Simulation summary

CGe2Pb2Sn [I-4m2, #119], strained +5.4% in shear between [001] and [110] by WC -> density of states within about 0.2 eV of the Fermi level 0.290 states/eV per atom, energy relative to the unstrained cell 7.202 meV/atom, shear stress 1.593 GPa
(1 1 0)-oriented Rh5Sc4Zr surface [P4/mmm, #123], film 9.0 angstroms in thickness by r²SCAN -> density of states within about 0.2 eV of the Fermi level 0.569 states/eV per atom
LaTeSe2O [P4/nmm], +0.75% biaxial strain in the (001) plane by PBEsol -> density of states within about 0.2 eV of the Fermi level 0.167 states/eV per atom, energy relative to the unstrained cell 1.319 meV/atom, mean in-plane stress, positive in tension 1.318 GPa
SrInN [P4/nmm] by HSE06 -> density of states within about 0.2 eV of the Fermi level 0.135 states/eV per atom